DFT results

With DFT-LDA, we obtain for ScRuNiZn [#47] a conventional cell volume of 53.06 Å³ and a number of atoms in the cell of 4.
Calculations on NiRu7 [P-6m2] with DFT (PBEsol) yield a conventional cell volume of 104.1 Å³, a number of formula units Z of 1 and a volume per atom of 13.01 Å³.
Calculations on LiAgIn2 [Fm-3m] with GAM yield a conventional cell volume of 345.6 Å³, a number of atoms in the cell of 16 and a volume per atom of 21.60 Å³.
Calculations on K5Co2S6 [#12] with DFT (PBE) yield a conventional cell volume of 769.9 Å³ and a number of atoms in the cell of 26.
With HISS, we obtain for Nb2BSb [P63/mmc] a conventional cell volume (Z = 2) of 128.5 Å³ and a volume per atom of 16.06 Å³.
Calculations on Ba3SrTi2Re2O12 [#224] with r2SCAN meta-GGA yield a conventional cell volume of 511.2 Å³ and a number of formula units Z of 2.
With SevenNet-l3i5 (machine-learned potential), we obtain for LiAg3Pd2H4 [#38] a conventional cell volume of 226.1 Å³ and a number of formula units Z of 2.
With SevenNet-l3i5 (machine-learned potential), we obtain for NiZr [#139] a conventional cell volume (Z = 16) of 530.8 Å³ and a volume per atom of 16.59 Å³.
With DFT (PBE), we obtain for Sn2PbTe3 [#164] a conventional cell volume (Z = 1) of 201.1 Å³.
With DFT (PBEsol), we obtain for CdZn7As8O28 [P1] a conventional cell volume of 526.2 Å³ and a number of atoms in the cell of 44.
With r2SCAN+U, we obtain for vanadium oxydifluoride (VOF2) [#5] a conventional cell volume of 598.6 Å³ and a number of atoms in the cell of 48.
Calculations on Sn [Pm-3n] with mBEEF yield a conventional cell volume of 214.1 Å³ and a number of atoms in the cell of 8.
With rSCAN, we obtain for tellurium (Te) [#152] a conventional cell volume (3 atoms) of 108.2 Å³.
With Stillinger-Weber (force field), we obtain for CdHgSe2 [#8] a conventional cell volume of 446.6 Å³ and a number of formula units Z of 4.
Calculations on PbZn4SeTe4 [#160] with r2SCANh yield a conventional cell volume (hexagonal axes, 30 atoms) of 905.5 Å³.
Calculations on IrCoPb2 [#123] with r2SCAN meta-GGA yield a conventional cell volume of 76.01 Å³ and a number of atoms in the cell of 4.